Crystal  Symmetry  Functional  High-frequency dielectric constant ε∞  Refractive index n  Birefringence δ  Reflectance R (hν < Eg)  Electronic polarizability [Å³ per formula unit]
CaVP2O7  P-1  hybrid DFT (HSE06)  2.85  1.69  0.020  0.065  11.7